| Crystal | Symmetry | Case | Theory | Remark | Result |
|---|---|---|---|---|---|
| PtAg3 | No. 221 | -1% biaxial strain in the (111) plane | DFT (PBEsol) | without LO-TO splitting | highest phonon wavenumber at q = 0 (without LO–TO splitting) 195 cm-1 |
| MoCoB | Pnma | - | r2SCAN meta-GGA | - | net magnetization 0.00 Bohr magnetons per atom |
| BaAl2O4 | No. 40 | holes | r2SCAN+SOC | - | absolute Seebeck coefficient S(T = 600 K) at doping level N = 1e+18 cm⁻³ 717 uV/K; absolute Seebeck coefficient S(T = 600 K) at doping level N = 1e+19 cm⁻³ 519 uV/K; absolute Seebeck coefficient S(T = 600 K) at doping level N = 1e+20 cm⁻³ 325 uV/K; absolute Seebeck coefficient S(T = 600 K) at doping level N = 1e+21 cm⁻³ 158 uV/K |
| Rh6AuIn5 | No. 65 | - | r2SCAN meta-GGA | - | reflectance at 450 nm 48 %; reflectance at 550 nm 54 %; reflectance at 633 nm 55 %; reflectance at 650 nm 55 % |
| InGa3As3Bi | No. 160 | - | HSE06 hybrid DFT | - | calculated band gap 0.00 eV |
| SrZn2In2 | No. 139 | - | r2SCAN meta-GGA | metallic, and in good metals electrons carry most of the heat | B/G ratio 1.63; speed of sound (longitudinal) 3.85 km/s; shear wave velocity 2.24 km/s; average sound velocity 2.48 km/s; Debye temperature 258 K; minimum phonon thermal conductivity 0.56 W/m·K |
| MnCrTe4 | P2/m | - | r2SCAN+rVV10 | - | plasma energy 2.88 eV; Fermi velocity vF (rms) 5.11 ×10⁵ m/s; product of resistivity and mean free path 31.3 ×10⁻¹⁶ Ω m²; lowest free-carrier plasma energy 2.05 eV; largest principal value of ωp 3.40 eV; figure of merit ρλ along the optimal transport axis 22.6 ×10⁻¹⁶ Ω m² |
| Ba3Se2S | P-3m1 | - | r2SCAN+rVV10 | - | shear modulus of elasticity 24.5 GPa; elastic modulus (E) 61.6 GPa; transverse contraction ratio 0.26; density 4.77 g/cm3; K 42.5 GPa; universal elastic anisotropy (AU) 1.1 |